Computed values

orthorhombic KSrVO₄ (potassium strontium orthovanadate) [#19], T = 600 K
functional: r2SCAN meta-GGA
phonon frequency at which cumulative κ_lat reaches 50% of the total: 57 cm⁻¹

tetragonal TaVO₅ [#85], T = 300 K
functional: r2SCAN meta-GGA
phonon frequency at which cumulative κ_lat reaches 50% of the total: 65 cm⁻¹
phonon frequency at which cumulative κ_lat reaches 90% of the total: 247 cm⁻¹

monoclinic MgTeO₄ [#14], T = 600 K
functional: r2SCAN meta-GGA
phonon frequency at which cumulative κ_lat reaches 50% of the total: 101 cm⁻¹
phonon frequency at which cumulative κ_lat reaches 90% of the total: 246 cm⁻¹

monoclinic LiCrP₂O₇ (lithium chromium diphosphate) [#4], T = 600 K
functional: r²SCAN+U
phonon frequency at which cumulative κ_lat reaches 50% of the total: 57 cm⁻¹
phonon frequency at which cumulative κ_lat reaches 90% of the total: 176 cm⁻¹

monoclinic RbAu(IO₃)₄ [#5], T = 600 K
functional: r2SCAN meta-GGA
phonon frequency at which cumulative κ_lat reaches 50% of the total: 29 cm⁻¹
phonon frequency at which cumulative κ_lat reaches 90% of the total: 184 cm⁻¹

trigonal Ca₃TeS₂ [#164], T = 300 K
functional: r²SCAN+rVV10
phonon frequency at which cumulative κ_lat reaches 50% of the total: 72 cm⁻¹
phonon frequency at which cumulative κ_lat reaches 90% of the total: 175 cm⁻¹

rhombohedral NaSr₃Be₃(BO₃)₃F₄ [#160], T = 300 K
functional: r2SCAN meta-GGA
phonon frequency at which cumulative κ_lat reaches 50% of the total: 57 cm⁻¹
phonon frequency at which cumulative κ_lat reaches 90% of the total: 370 cm⁻¹

monoclinic Y₂CoGeO₆ [#14], T = 600 K
functional: r²SCAN+U
phonon frequency at which cumulative κ_lat reaches 50% of the total: 74 cm⁻¹
phonon frequency at which cumulative κ_lat reaches 90% of the total: 235 cm⁻¹

monoclinic Fe₂O(PO₄) [#15], T = 600 K
functional: r²SCAN+U
phonon frequency at which cumulative κ_lat reaches 50% of the total: 88 cm⁻¹
phonon frequency at which cumulative κ_lat reaches 90% of the total: 264 cm⁻¹

HfGeTe4 [Cmc21], at 600 K
functional: r²SCAN+rVV10
phonon frequency at which cumulative κ_lat reaches 50% of the total: 31 cm⁻¹
phonon frequency at which cumulative κ_lat reaches 90% of the total: 72 cm⁻¹

rhombohedral Al₄B₆O₁₅ [#146], T = 600 K
functional: r2SCAN meta-GGA
phonon frequency at which cumulative κ_lat reaches 50% of the total: 87 cm⁻¹
phonon frequency at which cumulative κ_lat reaches 90% of the total: 228 cm⁻¹

rhombohedral Bi₂Sb₂Te₃Se₃ [#160], T = 300 K
functional: r²SCAN+rVV10
phonon frequency at which cumulative κ_lat reaches 50% of the total: 28 cm⁻¹
phonon frequency at which cumulative κ_lat reaches 90% of the total: 94 cm⁻¹

orthorhombic Ca₂TiO₄ [#70], T = 600 K
functional: r2SCAN meta-GGA
phonon frequency at which cumulative κ_lat reaches 50% of the total: 81 cm⁻¹
phonon frequency at which cumulative κ_lat reaches 90% of the total: 266 cm⁻¹

monoclinic Sr₂Cu₂ZrS₅ [#12], T = 300 K
functional: r2SCAN meta-GGA
phonon frequency at which cumulative κ_lat reaches 50% of the total: 54 cm⁻¹
phonon frequency at which cumulative κ_lat reaches 90% of the total: 135 cm⁻¹

orthorhombic nickel monogermanide [#62], T = 600 K
functional: r2SCAN meta-GGA
phonon frequency at which cumulative κ_lat reaches 50% of the total: 77 cm⁻¹
phonon frequency at which cumulative κ_lat reaches 90% of the total: 175 cm⁻¹

orthorhombic BaCuScSe₃ [#63], T = 300 K
functional: r2SCAN meta-GGA
phonon frequency at which cumulative κ_lat reaches 50% of the total: 46 cm⁻¹
phonon frequency at which cumulative κ_lat reaches 90% of the total: 130 cm⁻¹

Zr2FeNiSb2 [R3m], at 300 K
functional: r2SCAN meta-GGA
phonon frequency at which cumulative κ_lat reaches 50% of the total: 93 cm⁻¹
phonon frequency at which cumulative κ_lat reaches 90% of the total: 157 cm⁻¹

Ba3CaFe2O9 [P63/mmc], at 300 K
functional: r²SCAN+U
phonon frequency at which cumulative κ_lat reaches 50% of the total: 60 cm⁻¹
phonon frequency at which cumulative κ_lat reaches 90% of the total: 280 cm⁻¹

orthorhombic Ca(HF₂)₂ (calcium hydrogen difluoride) [#70], T = 300 K
functional: r2SCAN meta-GGA
phonon frequency at which cumulative κ_lat reaches 50% of the total: 84 cm⁻¹
phonon frequency at which cumulative κ_lat reaches 90% of the total: 228 cm⁻¹

orthorhombic BiCuSe₂ [#62], T = 300 K
functional: r²SCAN+rVV10
phonon frequency at which cumulative κ_lat reaches 50% of the total: 24 cm⁻¹
phonon frequency at which cumulative κ_lat reaches 90% of the total: 51 cm⁻¹

vacancy-ordered double perovskite Cs2TeCl6 [Fm-3m], at 300 K
functional: r²SCAN+rVV10
phonon frequency at which cumulative κ_lat reaches 50% of the total: 29 cm⁻¹
phonon frequency at which cumulative κ_lat reaches 90% of the total: 231 cm⁻¹

tetragonal Sr₂Mn₃Sb₂O₂ [#139], T = 600 K
functional: r2SCAN meta-GGA
phonon frequency at which cumulative κ_lat reaches 50% of the total: 57 cm⁻¹
phonon frequency at which cumulative κ_lat reaches 90% of the total: 191 cm⁻¹

rhombohedral Al₆Ge₅ [#167], T = 300 K
functional: r2SCAN meta-GGA
phonon frequency at which cumulative κ_lat reaches 50% of the total: 40 cm⁻¹
phonon frequency at which cumulative κ_lat reaches 90% of the total: 94 cm⁻¹

orthorhombic Sr₂YFeO₅ [#36], T = 300 K
functional: r²SCAN+U
phonon frequency at which cumulative κ_lat reaches 50% of the total: 64 cm⁻¹
phonon frequency at which cumulative κ_lat reaches 90% of the total: 194 cm⁻¹

rhombohedral Li₁₆Ta₂ON₈ [#148], T = 300 K
functional: r2SCAN meta-GGA
phonon frequency at which cumulative κ_lat reaches 50% of the total: 65 cm⁻¹
phonon frequency at which cumulative κ_lat reaches 90% of the total: 132 cm⁻¹

triclinic NiSnF₄ [#2], T = 300 K
functional: r²SCAN+U
phonon frequency at which cumulative κ_lat reaches 50% of the total: 52 cm⁻¹
phonon frequency at which cumulative κ_lat reaches 90% of the total: 294 cm⁻¹

rhombohedral TlSmTe₂ [#166], T = 300 K
functional: r²SCAN+rVV10
phonon frequency at which cumulative κ_lat reaches 50% of the total: 28 cm⁻¹
phonon frequency at which cumulative κ_lat reaches 90% of the total: 98 cm⁻¹

rhombohedral Ba₃LaInS₆ [#167], T = 600 K
functional: r²SCAN+rVV10
phonon frequency at which cumulative κ_lat reaches 50% of the total: 35 cm⁻¹
phonon frequency at which cumulative κ_lat reaches 90% of the total: 124 cm⁻¹

CaLa4Si3O13 [P63], at 600 K
functional: r2SCAN meta-GGA
phonon frequency at which cumulative κ_lat reaches 50% of the total: 46 cm⁻¹
phonon frequency at which cumulative κ_lat reaches 90% of the total: 245 cm⁻¹

CaMn8S16 [P-3m1], at 600 K
functional: r²SCAN+rVV10
phonon frequency at which cumulative κ_lat reaches 50% of the total: 73 cm⁻¹
phonon frequency at which cumulative κ_lat reaches 90% of the total: 165 cm⁻¹

orthorhombic MgZnPtO₄ [#74], T = 600 K
functional: r2SCAN meta-GGA
phonon frequency at which cumulative κ_lat reaches 50% of the total: 67 cm⁻¹
phonon frequency at which cumulative κ_lat reaches 90% of the total: 196 cm⁻¹

monoclinic VMoO₅ (vanadyl molybdate) [#8], T = 300 K
functional: r²SCAN+U
phonon frequency at which cumulative κ_lat reaches 50% of the total: 74 cm⁻¹
phonon frequency at which cumulative κ_lat reaches 90% of the total: 263 cm⁻¹